HgPbS2 [P4/mmm, No. 123]
functional: PET-MAD-S 1.6 (machine-learned potential)
cell volume V: 96.30 Å³
number of formula units Z: 1
volume per atom: 24.08 Å³

BaErAl3SiO3N4 [P63mc]
functional: r2SCAN+rVV10
cell volume V: 321.1 Å³
number of atoms in the cell: 26
volume per atom: 12.35 Å³

Sn2Fe3Ge [P6/mmm, No. 191]
functional: r²SCAN
cell volume V: 103.9 Å³
number of formula units Z: 1

Hf2ZrTiS8 [I-42m]
functional: SevenNet-l3i5+D3(BJ) (machine-learned potential)
cell volume V: 475.6 Å³
number of atoms in the cell: 24

Cu4W [R-3m, No. 166]
functional: HSE
cell volume V (hexagonal axes): 195.7 Å³
number of atoms in the cell: 15
volume per atom: 13.05 Å³

Pb2Cs2Cl5Br [Amm2, No. 38]
functional: AM05
cell volume V: 733.9 Å³
number of atoms in the cell: 20

Mn3AsTe4 [I-42m]
functional: GGA-PBEsol
remark: not the ground state
cell volume V (Z = 2): 487.5 Å³

Cu2BaO2 [P-3m1, No. 164]
functional: r²SCAN
cell volume V: 231.3 Å³
number of atoms in the cell: 10